Simulation summary

Within r2SCAN0, LaLu₂TaO₇ (Cmcm, #63) (under biaxial strain of +0.75% in the (001) plane) is found to have an onset of strong absorption (10 per μm) of 6.906 eV, a reflectance at 589 nm of 10.59 %, a refractive index at 589 nm of 1.965, an extinction coefficient at 589 nm of 0.000, a refractive index at 193 nm of 2.429 and an extinction coefficient at 193 nm of 0.005.
Within PBEsol+DMFT, CsNbCl3 (P63/mmc) (on the lattice of CsVCl3) is found to have a largest lasting moment of a d shell in the paramagnet of 1.991 μB and a largest instantaneous moment of a d shell of 2.320 μB.
Within HSE06, a chlorine substitutional on oxygen (ClO) in InO (I4/mmm, #139) is found to have a transition level above valence band (+1/0) of 1.61 eV and a transition level below conduction band (+1/0) of 0.02 eV.
Within r2SCAN, Ca₂NiRhGa (Imm2, #44) is found to have a unscreened plasma energy of free electrons of 4.74 eV, a least unscreened plasma energy over polarisations of 3.57 eV, a lowest plasmon of 7.91 eV, a plasmonic quality −ε1/ε2 at 633 nm of 0.04, a sunlight absorbed by an opaque piece of 43 % and a daylight through a 10 nm film of 34 %.
Ba₂Ca₃Sb₄ (P2₁/c, #14) was studied in r2SCAN+rVV10, where its distance to the next valence band equals 0.00 eV.
Holes in the valence band of YBS₃ (P2₁/c, #14) was studied in HSE06 + SOC, where its highest power factor over relaxation time (300 K) equals 10 ×10¹⁰ W/(m K² s), its highest power factor over relaxation time (600 K) equals 25 ×10¹⁰ W/(m K² s) and its highest power factor over relaxation time (900 K) equals 33 ×10¹⁰ W/(m K² s).
Within r2SCAN+rVV10 with HSE06 band edges, a NdGa₂ (101̄2) contact on CdZnTe₂ (100) [zincblende (110)] (remark: this method failed a lab check: a barrier's change between two metals on one substrate; 4f levels left out) is found to have an electron barrier of 0.22 eV and a hole barrier of 1.31 eV.
A hydrogen interstitial defect (Hᵢ) in 2H-WSe₂ was studied in r2SCAN+rVV10 with HSE06 band edges, where its unpaired electrons (charge +1) equals 0.00, its unpaired electrons (charge 0) equals 1 and its unpaired electrons (charge -1) equals 0.00.
Within r2SCAN+rVV10, Pa-3 MgTe2(100) on Ibam Ba2ZnSb2(010) is found to have a work of separation of 0.89 J/m², a shortest distance across of 2.79 Å and an interface dipole of 2.20 eV.
Within r2SCAN, Cr₂Pt₅Al (Pbam, #55) is found to have a states at the Fermi level of 0.62 per eV per atom.
Within r2SCAN, CaLaRhAu (Amm2, #38) (remark: metallic, and in good metals electrons carry most of the heat) is found to have a bulk over shear modulus of 2.66, a longitudinal sound speed of 3.53 km/s, a transverse sound speed of 1.76 km/s, a mean sound speed of 1.98 km/s, a Debye temperature of 203 K and a minimum lattice thermal conductivity of 0.47 W/(m K).
Within r2SCAN, Cu2Cr3NbS8 (C2) is found to have a states at the Fermi level per eV per atom of its element (Cu 3d) of 0.018, a states at the Fermi level per eV per atom of its element (Cr 3d) of 0.010, a states at the Fermi level per eV per atom of its element (Nb 4d) of 0.072 and a states at the Fermi level per eV per atom of its element (S 3p) of 0.012.
TiNb₂Mo₂N₅ (P3m1, #156) was studied in LDA (remark: doubtful: it includes the strain energy of another functional's geometry), where its formation energy equals -1.32 eV per atom.
Pb₂MnF₁₁ (Ibam, #72) was studied in r2SCAN, where its net magnetic moment equals 0.00 μB per atom.
Within r2SCAN, ZrNiZn2 (Pmmn) is found to have an elastic constant (C44) of 48.8 GPa, an elastic constant (C55) of 52.7 GPa and an elastic constant (C66) of 78.0 GPa.
Within r2SCAN+D3(BJ), a neutral V vacancy in VMo6 (R-3m) (28-atom cell, Mo-rich) (remark: doubtful) is found to have a formation energy of 3.58 eV.